formula; space group; system; theory; energy of formation [eV/atom]; lab value
Pb₄CdS₂Te₃; Cm; -; r²SCAN; -0.52; -
VWMoMn; P4₂/mmc; -; PBEsol; -0.08; -
Ta₃N₂; Pbcn; -; r²SCAN; -0.84; -
barite-type PbSO₄; -; -; r²SCAN; -1.59; formation enthalpy = -918.4 kJ/mol (BaSO4 type, 298 K)
eta-carbide-type Zr₄Pd₂O; -; -; PBEsol; -1.23; -
TiIrF5; R-3; -; r²SCAN+U; -2.73; -
Y₂Ag₂Al; Immm; -; r²SCAN; -0.35; -
Nb7V8AsO32; P1; -; r²SCAN+U; -2.68; -
Fe₂RhSi; P4mm; -; r²SCAN; -0.37; -
Ca₀.₇₅Sr₀.₂₅V₃O₇; Pnma; configurationally random alloy; r²SCAN+U; -2.71; -
SrHf₃As₄; P6₃/mmc; -; r²SCAN; -1.19; -
Al2Ga2NAs3; P3m1; -; PBEsol; -0.25; -
NpI₂Cl₅; P1̄; -; r²SCAN+rVV10; -1.37; -
tetragonal TlS; I4/mcm; -; r²SCAN+rVV10; -0.33; formation enthalpy = -52.72 kJ/mol (298 K)
YScZnAg; F4̄3m; -; rSCAN; -0.34; -
NaCuZnF₆; P3̄1c; -; r²SCAN; -2.31; -